DFT results

Calculations on CrNi2Al3 (P4/mmm) with r²SCAN (remark: not the ground state) yield a volume of the unit cell (Z = 1) of 74.96 Å³.

With MACE-MPA-0 (machine-learned potential), we obtain for Pt3Ge (C2/m) a cell volume V of 248.9 Å³, a number of atoms in the cell of 16 and a volume per atom of 15.56 Å³.